Calculated properties

At the rev-vdW-DF2 level, Ta2WS4Se2 (P-6m2) shows a unit cell volume of 182.1 Å³ and a number of atoms in the cell of 9.
According to PBE+D3(BJ), PtZrSe4 (P2/m) has a volume of the unit cell of 133.1 Å³, a number of formula units Z of 1 and a volume per atom of 22.19 Å³.